Computed values

crystal	symmetry	functional	result
Ba2Pd6SiAs	R-3m	r2SCAN	mean Bader charge (Ba) 1.33 e; mean Bader charge (Pd) -0.51 e; mean Bader charge (Si) 0.68 e; mean Bader charge (As) -0.31 e
Hf2Ti5In5	C2/m, no. 12	r2SCAN	mean Bader charge (Hf) 0.68 e; mean Bader charge (Ti) 0.72 e; mean Bader charge (In) -0.99 e
Sr2Au3Ga4Ge	P-4m2, no. 115	r2SCAN	mean Bader charge (Sr) 1.43 e; mean Bader charge (Au) -1.17 e; mean Bader charge (Ga) 0.27 e; mean Bader charge (Ge) -0.42 e
Cs6PoO6	R-3, no. 148	r2SCAN	mean Bader charge (Cs) 0.80 e; mean Bader charge (Po) 2.87 e; mean Bader charge (O) -1.28 e
MoRhIr2	Amm2, no. 38	r2SCAN	mean Bader charge (Mo) 1.16 e; mean Bader charge (Rh) -0.22 e; mean Bader charge (Ir) -0.47 e
La2Au12Al7	P-6, no. 174	r2SCAN	mean Bader charge (La) 1.70 e; mean Bader charge (Au) -1.35 e; mean Bader charge (Al) 1.83 e
ordered Ba0.5Ca0.5CuZn	P-3m1, no. 164	r2SCAN	mean Bader charge (Ba) 1.19 e; mean Bader charge (Ca) 1.34 e; mean Bader charge (Cu) -0.77 e; mean Bader charge (Zn) -0.49 e
Cs3Ag2CaBr9	P-3m1	r²SCAN+rVV10	mean Bader charge (Cs) 0.86 e; mean Bader charge (Ag) 0.68 e; mean Bader charge (Ca) 1.53 e; mean Bader charge (Br) -0.61 e
Sc2ZnSi	P21/m	r2SCAN	mean Bader charge (Sc) 1.52 e; mean Bader charge (Zn) -1.27 e; mean Bader charge (Si) -1.76 e
Ba2YIn2Bi4	C2/m, no. 12	r²SCAN+rVV10	mean Bader charge (Ba) 1.27 e; mean Bader charge (Y) 1.66 e; mean Bader charge (In) 0.07 e; mean Bader charge (Bi) -1.09 e
Ir2CuZn	C2/m	r2SCAN	mean Bader charge (Ir) -0.42 e; mean Bader charge (Cu) 0.27 e; mean Bader charge (Zn) 0.57 e
HfAsSe	Immm, no. 71	r2SCAN	mean Bader charge (Hf) 1.89 e; mean Bader charge (As) -0.86 e; mean Bader charge (Se) -1.03 e